Computed values

DFT (r2SCAN) gives Cu3Si (Pmmm) a reflectance (450 nm) of 61 %, a reflectance (550 nm) of 65 %, a reflectance (633 nm) of 67 % and a reflectance (650 nm) of 68 %.
DFT (r2SCAN) gives Sc2Zn (Pnma, no. 62) a reflectance (450 nm) of 51 %, a reflectance (550 nm) of 49 %, a reflectance (633 nm) of 53 % and a reflectance (650 nm) of 55 %.